[r²SCAN] Lu2Tl3 (Fdd2): total magnetic moment = 0.00 μB per formula unit
[r²SCAN] Th(AsO4)Cl (C2/m): total magnetic moment = 0.00 μB per formula unit
[r2SCAN+rVV10] KCeCoSe3 (Cmcm): total magnetic moment = 0.00 μB per formula unit
[r2SCAN+rVV10] FeS6F2 (P-1): total magnetic moment = 0.00 μB per formula unit
[r2SCAN+U] In2CrO3 (C2/m): total magnetic moment = 0.00 μB per formula unit
[r2SCAN+U] AlTi3O8 (P-4m2) (remark: the magnetic order is undecided): total magnetic moment = 1.00 μB per formula unit
[r²SCAN] GeO (P212121): total magnetic moment = 0.00 μB per formula unit
[r²SCAN] Ni2GaSi (P4/mmm): total magnetic moment = 0.00 μB per formula unit